Calculated properties

| crystal | space group | functional | volume [Å³ per atom] |
|---|---|---|---|
| orthorhombic Al₆ZnMgEu₂ | C222, No. 21 | r²SCAN | 21.4 |
| Ba2LaWO6 | P21/c | r2SCAN+U | 16.1 |